First-principles data

[r2SCANh] ordered Zr₀.₂₅Ti₀.₇₅O₂ [P2] (remark: without LO-TO splitting): top zone-centre optical mode = 824 1/cm
[HSE06] OsBr₃Cl [Cc]: calculated band gap = 0.98 eV
[r2SCAN with HSE06 band edges] strontium hexafluorozirconate [Cmme], lanthanum-for-strontium substitution (La_{Sr}), under the most favorable growth conditions for the defect (remark: further charges may be stable): E_form at the VBM (q = +1) = -6.53 eV
[SevenNet-l3i5 (machine-learned potential)] MgHfN₂ [R-3m], external pressure of 5 GPa: average volume per atom = 11.1 A^3/atom
[r2SCAN] Hf2MoCu [P4/mmm]: shear modulus = 53.1 GPa, Young's modulus (Y) = 142 GPa, Poisson ratio = 0.33, density ρ = 12.2 g/cm³, bulk modulus of elasticity = 141 GPa, universal anisotropic index = 0.07
[r2SCAN+rVV10 with HSE06 band edges] HfN(100) [Fm-3m] on a MgF₂(100) [P4₂/mnm] substrate (remark: this method failed a lab check: a barrier's change between two metals on one substrate): electron barrier height = 1.60 eV, hole barrier height = 8.03 eV
[DSH] In₂SnMoO₈ [Cmmm], neutral molybdenum-on-indium antisite (Mo_{In}), 24-site supercell: calculated E_LUMO − E_HOMO = 2.198 eV, total magnetization of the cell = 1 μ_B, largest on-site spin moment = 0.927 μ_B
[r2SCAN] Al₃GaC₂O₂ [Fmm2], uniaxially strained by -0.8% along [010]: average volume per atom = 11.4 A^3/atom
[r2SCAN, against HSE06's band edges] barium pentatitanate [P2₁/c], strontium-for-barium substitution (Sr_{Ba}): donor level below the CBM = 3.21 eV, energy separation between the deepest defect level and the nearest band edge = 1.07 eV
[r2SCAN] Pr₃WO₆(BO₃) [P6₃], (10-10)-oriented surface, terminated by 2 O over O, from the bulk band edges (remark: 4f levels left out): surface electron affinity (EA) = 3.72 eV
[r2SCAN+rVV10] Ni(111) [Fm-3m]/GeTe(111) [Fm-3m] interface: shortest nearest-neighbour distance across the interface = 2.33 Å, interface dipole Δ = 0.73 eV
[r2SCAN] LaSc₅Al₃ [P6₃/mcm]: net magnetization = 0.00 μ_B/atom